{"compound": "HoCuS2", "space_group": "Pnma", "system": "interstitial H", "method": "HSE06 hybrid DFT", "remark": "4f levels left out", "(1−/1+) thermodynamic transition level above the valence band edge [eV]": 1.57, "(1−/1+) thermodynamic transition level below the conduction band edge [eV]": 1.06}
{"compound": "I-copper tungsten sulfide", "system": "Mg at the Cu position (MgCu)", "method": "r²SCAN+rVV10 with HSE06 band edges", "(0/1+) thermodynamic transition level above the valence band edge [eV]": 1.43, "(0/1+) thermodynamic transition level below the conduction band edge [eV]": 0.90}
{"compound": "BaCr2O8Rb2", "space_group": "R-3m", "system": "O vacancy (VO), site 6c at 0 0 0.33", "method": "r²SCAN with HSE06 band edges", "remark": "further charges may be stable", "(1+/2+) thermodynamic transition level above the valence band edge [eV]": 2.79, "(1+/2+) thermodynamic transition level below the conduction band edge [eV]": 1.68, "(0/1+) thermodynamic transition level above the valence band edge [eV]": 3.58, "(0/1+) thermodynamic transition level below the conduction band edge [eV]": 0.89}
{"compound": "AlGaSb2", "space_group": "P-4m2", "system": "Mg at the Al position (MgAl)", "method": "HSE06 hybrid DFT", "(1−/0) thermodynamic transition level above the valence band edge [eV]": 0.02, "(1−/0) thermodynamic transition level below the conduction band edge [eV]": 1.08}
{"compound": "YF3", "space_group": "P63/m", "system": "interstitial Y", "method": "DD-RSH-CAM", "(2+/3+) thermodynamic transition level above the valence band edge [eV]": 10.64, "(2+/3+) thermodynamic transition level below the conduction band edge [eV]": 3.65, "(0/2+) thermodynamic transition level above the valence band edge [eV]": 11.03, "(0/2+) thermodynamic transition level below the conduction band edge [eV]": 3.25, "(3−/2−) thermodynamic transition level above the valence band edge [eV]": 12.33, "(3−/2−) thermodynamic transition level below the conduction band edge [eV]": 1.96}
{"compound": "rock-salt LaP", "space_group": "Fm-3m", "system": "interstitial P", "method": "HSE06 hybrid DFT", "remark": "further charges may be stable", "(2+/3+) thermodynamic transition level above the valence band edge [eV]": 0.13, "(2+/3+) thermodynamic transition level below the conduction band edge [eV]": 0.00, "(1+/2+) thermodynamic transition level above the valence band edge [eV]": 0.13, "(1+/2+) thermodynamic transition level below the conduction band edge [eV]": 0.00, "(0/1+) thermodynamic transition level above the valence band edge [eV]": 0.13, "(0/1+) thermodynamic transition level below the conduction band edge [eV]": 0.00}
{"compound": "glassy tin-oxygen (33.3 at.% Sn and 66.7 at.% O)", "system": "C at the O position (CO), mean over sites", "method": "HSE06 hybrid DFT", "remark": "this method failed its lab check; a learned potential made the glass; only 2 of 6 sites gave a value", "(2−/0) thermodynamic transition level above the valence band edge [eV]": 3.51, "(2−/0) thermodynamic transition level below the conduction band edge [eV]": -1.27}
{"compound": "amorphous GeO2", "system": "Al on Ge's site, mean over sites", "method": "r2SCAN meta-GGA", "remark": "the same calculation in HSE06 failed its lab check; a learned potential made the glass", "(1−/0) thermodynamic transition level above the valence band edge [eV]": 0.84}
{"compound": "Cu2MgSnTe4", "space_group": "I-42m", "system": "N at the Te position (NTe)", "method": "r²SCAN+rVV10 with HSE06 band edges", "(1−/0) thermodynamic transition level above the valence band edge [eV]": 0.06, "(1−/0) thermodynamic transition level below the conduction band edge [eV]": 0.88}
{"compound": "krieselite (Al2F2GeO4)", "system": "antisite Ge on the Al sublattice (GeAl)", "method": "r²SCAN with HSE06 band edges", "(1−/1+) thermodynamic transition level above the valence band edge [eV]": 5.21, "(1−/1+) thermodynamic transition level below the conduction band edge [eV]": 1.25}
{"compound": "Lu2SiO5", "space_group": "P21/c", "system": "interstitial Lu", "method": "r²SCAN with HSE06 band edges", "(2+/3+) thermodynamic transition level above the valence band edge [eV]": 4.07, "(2+/3+) thermodynamic transition level below the conduction band edge [eV]": 2.28, "(1+/2+) thermodynamic transition level above the valence band edge [eV]": 5.11, "(1+/2+) thermodynamic transition level below the conduction band edge [eV]": 1.24, "(0/1+) thermodynamic transition level above the valence band edge [eV]": 5.57, "(0/1+) thermodynamic transition level below the conduction band edge [eV]": 0.78}
{"compound": "InGaZnO4", "space_group": "P2/m", "system": "Sn on In's site next to a vacancy of In, an ordered alloy", "method": "r2SCAN meta-GGA", "(2−/1−) thermodynamic transition level above the valence band edge [eV]": 0.44}